Simulation summary

HSE03 gives AgFe2Ga3 (space group P4/mmm, No. 123) (remark: doubtful: it relaxed to a cell whose proportions differ from the given one's by over 8%) a computed band gap of 0.00 eV. M06-2X predicts that GeSc2Te4 (space group I-4, No. 82) (using the GeIn2Te4 cell parameters) has a computed band gap of 2.63 eV. DD-RSH-CAM predicts that ordered Cd0.2Zn0.8O (space group C2/m, No. 12) has a computed band gap of 3.23 eV. HSE predicts that AuLaTe4Zn2 (space group P2/m, No. 10) (remark: doubtful) has a computed band gap of 0.35 eV. HSE gives CaMgP (space group I4/mmm, No. 139) a computed band gap of 0.06 eV. r²SCAN predicts that F6GdK3 (space group P21/c, No. 14) has a computed band gap of 6.32 eV. HSE predicts that BrCaO2Tl (space group P21/m, No. 11) has a computed band gap of 2.81 eV. HSE predicts that CuF5K (space group Immm, No. 71) has a computed band gap of 2.62 eV.